tetragonal AlCuNi2 (space group I4/mmm, No. 139) by PBEsol+DMFT => electronic specific heat coefficient C_el/T 3.392 mJ/(mol K²)
triclinic Ni2MgCuBa2F14 (space group P-1, No. 2) by r²SCAN+U => ΔE_hull 38 meV atom⁻¹, electronic density of states at the Fermi level N(E_F) 0.14 per eV per atom, band-structure Sommerfeld coefficient γ_band 6.8 mJ/(mol K²), D_calc 4.90 g/cm^3
triclinic Na17Li3H2(CH3)2(CN2)8 (space group P1, No. 1) by a learned potential, harmonic, on a structure that the potential relaxed and DFT didn't => MLIP ratio of the top to the bottom of the first phonon gap (1 if gapless) 1.03, zero-point energy from a machine-learned potential 107.0 meV atom⁻¹, vibrational entropy at 298 K from a machine-learning potential 1058 J/(mol K)
cubic In3Ho (space group Pm-3m, No. 221) by r2SCAN meta-GGA => lattice vibrational entropy at 50 K 31.2 J/(mol K), lattice vibrational entropy at 100 K 81.2 J/(mol K), lattice vibrational entropy at 200 K 144.8 J/(mol K), lattice vibrational entropy at 298 K 183.2 J/(mol K), lattice vibrational entropy at 600 K 252.4 J/(mol K), lattice vibrational entropy at 1000 K 303.2 J/(mol K)
orthorhombic NiGe (space group Pnma), temperature: 1120, phases: both by r2SCAN meta-GGA => ΔH_fus at 1120 K (AIMD) 41.8 kJ/mol, (V_liq − V_cryst)/V_cryst at T = 1120 K from ab initio MD 5.6 %, liquid density at 1120 K from ab initio molecular dynamics 7.34 g/cm^3, average diffusion constant of atoms in the liquid at T = 1120 K by ab initio MD 1.2 10⁻⁵ cm²/s, N(E_F) (liquid, 1120 K, AIMD) 0.50 per eV and atom, V_cryst (AIMD, 1120 K) 14.07 Å^3/atom
orthorhombic AlCuY2 (space group Amm2, No. 38) by r2SCAN meta-GGA => ΔE_hull 58 meV atom⁻¹, E_coh 4.24 eV per atom, electronic density of states at the Fermi level N(E_F) 0.87 per eV per atom, band-structure Sommerfeld coefficient γ_band 8.20 mJ/(mol K²), D_calc 4.77 g/cm^3
triclinic NiS2F2 (space group P-1, No. 2) by r²SCAN+rVV10 => ΔE_hull 193 meV atom⁻¹, E_coh 3.74 eV per atom, electronic density of states at the Fermi level N(E_F) 0.16 per eV per atom, band-structure Sommerfeld coefficient γ_band 1.85 mJ/(mol K²), D_calc 3.64 g/cm^3
monoclinic Sc3AsTe2 (space group C2/c, No. 15) by r2SCAN meta-GGA => ΔE_hull 60 meV atom⁻¹, E_coh 4.67 eV per atom, electronic density of states at the Fermi level N(E_F) 0.59 per eV per atom, band-structure Sommerfeld coefficient γ_band 8.34 mJ/(mol K²), D_calc 5.40 g/cm^3, E_form (SOC) -1.412 eV per atom
Ti2NbC3 (space group Immm) by PBEsol+DMFT at 600 K with a fixed double counting => DMFT magnetic-ion character of the band-edge states (lesser of the two edge values, 0 if there is no gap or a broad band defines it) 0.00 %, electronic heat capacity coefficient by DMFT 4.44 mJ/(mol K²)
hexagonal CoFe3Zr2 (space group P63/mmc, No. 194) by PBEsol+DMFT => electronic specific heat coefficient C_el/T 45.246 mJ/(mol K²)
tetragonal Au2Cs5Po (space group I4/mcm, No. 140) by r2SCAN meta-GGA => ΔE_hull 4 meV atom⁻¹, E_coh 2.16 eV per atom, electronic density of states at the Fermi level N(E_F) 0.68 per eV per atom, band-structure Sommerfeld coefficient γ_band 12.80 mJ/(mol K²), D_calc 5.31 g/cm^3, E_form (SOC) -0.564 eV per atom
Co2Al3 (space group I4/mmm) by PBEsol+DMFT => electronic specific heat coefficient C_el/T 18.995 mJ/(mol K²)
orthorhombic TaAmO2N (space group Ama2, No. 40) by r2SCAN meta-GGA => ΔE_hull 13 meV atom⁻¹, E_coh 6.71 eV per atom, electronic density of states at the Fermi level N(E_F) 0.12 per eV per atom, band-structure Sommerfeld coefficient γ_band 1.35 mJ/(mol K²), D_calc 12.11 g/cm^3, E_form (SOC) -2.550 eV per atom
cubic GaMoTi2 (space group Fm-3m, No. 225) by PBEsol+DMFT => electronic specific heat coefficient C_el/T 7.276 mJ/(mol K²)
rhombohedral PdCo6 (space group R-3m, No. 166) by PBEsol+DMFT => electronic specific heat coefficient C_el/T 105.07 mJ/(mol K²)
cubic In2Y6O (space group Fm-3m, No. 225) by DFT (PBEsol) => softest optical mode frequency at q = 0 (negative if unstable) 59.29 cm-1, mean linear expansion coefficient α at 300 K 11.45 ppm/K, Grüneisen parameter at 300 K 1.374, Cp (300 K) 222.84 J/(mol K), entropy S at T = 298.15 K 349.56 J/(mol K)
orthorhombic AuIr2La4 (space group Pnma, No. 62) by r2SCAN meta-GGA => ΔE_hull 0.0 meV atom⁻¹, E_coh 5.59 eV per atom, electronic density of states at the Fermi level N(E_F) 0.62 per eV per atom, band-structure Sommerfeld coefficient γ_band 10.15 mJ/(mol K²), D_calc 9.26 g/cm^3, E_form (SOC) -0.795 eV per atom
rhombohedral TiGd3O6 (space group R-3, No. 148) by PET-OMat, harmonic, at constant volume, on a structure that the potential relaxed and DFT didn't => harmonic vibrational heat capacity at T = 298 K using a machine-learning force field (MLFF) 211 J/(mol K)
rhombohedral Ag3LaSe3 (space group R-3, No. 148) by r²SCAN+rVV10 => lattice vibrational entropy at 50 K 63.0 J/(mol K), lattice vibrational entropy at 100 K 144.9 J/(mol K), lattice vibrational entropy at 200 K 252.7 J/(mol K), lattice vibrational entropy at 298 K 319.9 J/(mol K), lattice vibrational entropy at 600 K 440.3 J/(mol K), lattice vibrational entropy at 1000 K 529.2 J/(mol K)
cubic NiPtBa2S6 (space group Fm-3m, No. 225) by PBEsol+DMFT => electronic specific heat coefficient C_el/T 28.11 mJ/(mol K²)
monoclinic PaCuCsS4 (space group P21/m, No. 11) by r²SCAN+rVV10 => ΔE_hull 24 meV atom⁻¹, E_coh 4.82 eV per atom, electronic density of states at the Fermi level N(E_F) 0.12 per eV per atom, band-structure Sommerfeld coefficient γ_band 1.89 mJ/(mol K²), D_calc 5.45 g/cm^3, E_form (SOC) -1.385 eV per atom
orthorhombic MoNbZr (space group Imma, No. 74) by r2SCAN meta-GGA => ΔE_hull 16 meV atom⁻¹, E_coh 5.99 eV per atom, electronic density of states at the Fermi level N(E_F) 0.92 per eV per atom, band-structure Sommerfeld coefficient γ_band 6.48 mJ/(mol K²), D_calc 8.09 g/cm^3
hexagonal Cu2Co3Ho (space group P6/mmm, No. 191) by PBEsol+DMFT => electronic specific heat coefficient C_el/T 85.20 mJ/(mol K²)
tetragonal Al4NiGd2Si2 (space group I4/mmm, No. 139) by PBEsol+DMFT => electronic specific heat coefficient C_el/T 6.660 mJ/(mol K²)